r2SCAN+rVV10 predicts that AuInSnSe<sub>3</sub> (Cmcm, No. 63) has a S<sub>vib</sub> at 50 K of 54.6 J/(mol K), a S<sub>vib</sub> at 100 K of 121.2 J/(mol K), a S<sub>vib</sub> at 200 K of 211.2 J/(mol K), a S<sub>vib</sub> at 298 K of 268.2 J/(mol K), a S<sub>vib</sub> at 600 K of 371.4 J/(mol K) and a S<sub>vib</sub> at 1000 K of 447.6 J/(mol K).